Computed values

We ran r2SCAN on Ni3Cu [P63/mmc] and found that its unit cell volume (8 atoms) is 85.84 Å³. We ran r2SCAN on CaCo3B2 [P6/mmm, hexagonal] and found that its conventional cell volume is 63.33 Å³ and its number of atoms in the cell is 6. When Sc6AlN7 [I4/mmm, tetragonal] is calculated with N12, the unit cell volume (28 atoms) is 298.2 Å³ and the volume per atom is 10.65 Å³. We ran rVV10 on C20H20AsF6O4S12 [P-1, triclinic] and found that its cell volume is 745.6 Å³ and its number of formula units Z is 1. We ran r2SCAN on Zr5Pb2B8 [R-3m] and found that its volume of the conventional unit cell (hexagonal axes) is 605.7 Å³ and its number of atoms in the cell is 45. When La2Br4ICl [Amm2] is calculated with r2SCAN, the cell volume (16 atoms) is 538.6 Å³. We ran r2SCAN on Nb2MoO6 [P21/c, monoclinic] and found that its unit cell volume is 415.4 Å³ and its number of atoms in the cell is 36. When BaAgMnSe3 [P21/m] is calculated with r2SCAN, the volume of the unit cell is 298.8 Å³, the number of formula units Z is 2 and the volume per atom is 24.90 Å³. When Zr6C [P-31m, trigonal] is calculated with r2SCAN, the unit cell volume is 148.9 Å³ and the number of atoms in the cell is 7. We ran r2SCAN+rVV10 on MgPt2Al [P4/mmm, tetragonal] and found that its unit cell volume is 59.32 Å³ and its number of formula units Z is 1. We ran r2SCAN+rVV10 on Ge2Te3 [R-3m, rhombohedral] and found that its cell volume V (hexagonal axes) is 413.6 Å³, its number of formula units Z is 3 and its volume per atom is 27.57 Å³. We ran HSE06 on Pb4SnSe5 [R-3m, rhombohedral] and found that its unit cell volume (hexagonal axes, Z = 3) is 868.6 Å³. We ran r2SCAN on θ-CuGa2 [P4/mmm] and found that its volume of the unit cell is 45.54 Å³ and its number of formula units Z is 1. When PtTl2 [I4/mcm] is calculated with r2SCAN, the cell volume V is 271.0 Å³ and the number of formula units Z is 4. When HfTi2VN4 [P3m1, trigonal] is calculated with MACE-MPA-0 (machine-learned potential), the volume of the unit cell is 78.66 Å³ and the number of formula units Z is 1. We ran PET-OMAD-S (machine-learned potential) on Mg2ScPb [P4/mmm, tetragonal] and found that its conventional cell volume (4 atoms) is 88.45 Å³.